DFT results

Formula  Symmetry  Functional  Result
Ga4InCuS8  P-42m  SG4  cell volume 288.9 Å³; number of formula units Z 1
Nb4C3Al  P63/mmc  PET-OMat-S (machine-learned potential)  conventional cell volume 210.4 Å³; number of formula units Z 2
monoclinic Mo2HfO8  C2/c  r2SCAN meta-GGA  unit cell volume (44 atoms) 568.0 Å³
face-centered cubic Au  -  DFT-LDA  unit cell volume (4 atoms) 66.10 Å³; volume per atom 16.52 Å³
Hg3SnSTe3  Pmm2  GGA-PBEsol  unit-cell volume 211.7 Å³; number of formula units Z 1
MnZrHfSi2  C2/m  HSE06 hybrid DFT  unit cell volume 318.6 Å³; number of formula units Z 4
4H-SiC  P63mc  GGA-PBEsol  unit cell volume 83.24 Å³; number of atoms in the cell 8
Ga2BC2  I4/mmm  GGA-PBEsol  unit cell volume 108.8 Å³; number of formula units Z 2
Al  R-3m  BEEF-vdW  volume of the unit cell (hexagonal axes, 9 atoms) 147.4 Å³; volume per atom 16.38 Å³
MnAgZn  P4/nmm  r2SCAN meta-GGA  unit cell volume (Z = 2) 82.25 Å³
Ag4Au4Pd  I4/mmm  EAM (force field)  cell volume 298.2 Å³; number of atoms in the cell 18
cubic TiBaO3  -  PW91  unit-cell volume 64.98 Å³; number of atoms in the cell 5; volume per atom 13.00 Å³